First-principles data

At the r2SCANh level, Cu2MgSiSe3S (space group Cm, #8) shows a net magnetic moment of 0.00 μB/formula unit.

At the r2SCAN meta-GGA level, Zr3GeC2 (space group P6_3/mmc, #194) shows a net magnetic moment of 0.00 μB/formula unit.

At the r2SCAN+D4 level, PCl4 (space group Cm) shows a net magnetic moment of 0.00 μB/formula unit.

According to r2SCAN meta-GGA, BaSrHf2O6 (space group Pmc2_1, #26) has a net magnetic moment of 0.00 μB/formula unit.

At the r2SCAN+rVV10 level, VIBr2 (space group C2/c) shows a net magnetic moment of 2.0 μB/formula unit.

At the r2SCAN+U level, GeVO4 (space group Pmmm, #47) (remark: the magnetic order is undecided) shows a net magnetic moment of 1.00 μB/formula unit.

According to r2SCAN meta-GGA, Li3Sr2MnN4 (space group C2/c, #15) has a net magnetic moment of 0.00 μB/formula unit.

At the r2SCAN meta-GGA level, LiY2Ti2O5S2 (space group Immm, #71) (remark: the magnetic order is undecided) shows a net magnetic moment of 0.79 μB/formula unit.

According to r2SCAN meta-GGA, Sc4Ni2In3Si (space group Pm, #6) has a net magnetic moment of 0.00 μB/formula unit.

At the r2SCAN+rVV10 level, Cs6Po2BrCl (space group P4mm) shows a net magnetic moment of 0.00 μB/formula unit.

According to r2SCAN+rVV10, Ba4PtSeBr2 (space group P2/m, #10) has a net magnetic moment of 1.59 μB/formula unit.

At the r2SCAN meta-GGA level, Mn2BeB (space group Amm2, #38) shows a net magnetic moment of 4.74 μB/formula unit.